First-principles data

crystal; symmetry; expt.; theory; result
RaMn2F6; P-31m; -; r²SCAN+U; "Curie temperature 8.6 K; mean field temperature 20 K; Curie Weiss temperature 20 K; magnon bandwidth 4.1 meV; spin wave stiffness 1.7 meV Å²; exchange stiffness 0.04 pJ/m"
NiFeCrO4 spinel; P4_122, #91; NiFeCrO4 (spinel, Fd-3m): Curie temperature 598 K (sample very weakly magnetic at room temperature); r²SCAN; "Curie temperature 504 K; mean field temperature 657 K; Curie Weiss temperature -616 K; magnon bandwidth 158 meV"
Sc3ZnIn3; C2/m, #12; -; r²SCAN; "Curie temperature 103 K; mean field temperature 274 K; Curie Weiss temperature 274 K; magnon bandwidth 311 meV"
C14 Laves phase TaCo2; -; -; r²SCAN; "Curie temperature 665 K; mean field temperature 978 K; Curie Weiss temperature 960 K; magnon bandwidth 489 meV"
La2NiRh4P3; P-4m2, #115; -; r²SCAN; "Curie temperature 159 K; mean field temperature 268 K; Curie Weiss temperature 268 K; magnon bandwidth 383 meV"
C12H14Cu3N16O6; P-1, #2; -; r²SCAN+rVV10; "Curie temperature 11 K; mean field temperature 64 K; Curie Weiss temperature 53 K; magnon bandwidth 79 meV"
Ti2Co2Ni; Cmcm, #63; -; r²SCAN; "Curie temperature 617 K; mean field temperature 1150 K; Curie Weiss temperature 915 K; magnon bandwidth 918 meV"
Li4Co3OF11; P1, #1; -; r²SCAN+U; "Curie temperature 57 K; mean field temperature 315 K; Curie Weiss temperature -397 K; magnon bandwidth 60 meV"
Sn3MoF9; Cc, #9; -; r²SCAN+U; "Curie temperature 0.54 K; mean field temperature 0.80 K; Curie Weiss temperature 0.80 K; magnon bandwidth 0.25 meV; spin wave stiffness 0.99 meV Å²; exchange stiffness 0.00 pJ/m"
FrTiVF6; Imma, #74; -; r²SCAN+U; "Curie temperature 37 K; mean field temperature 56 K; Curie Weiss temperature 38 K; magnon bandwidth 33 meV; spin wave stiffness 35 meV Å²; exchange stiffness 0.37 pJ/m"
CdSnVF6; P-31c, #163; -; r²SCAN+U; "Curie temperature 1.8 K; mean field temperature 2.2 K; Curie Weiss temperature 2.2 K; magnon bandwidth 0.54 meV; spin wave stiffness 2.6 meV Å²; exchange stiffness 0.02 pJ/m"
LiInCr4S8; F-43m, #216; -; r²SCAN; "Curie temperature 82 K; mean field temperature 188 K; Curie Weiss temperature 188 K; magnon bandwidth 53 meV; spin wave stiffness 20 meV Å²; exchange stiffness 0.36 pJ/m"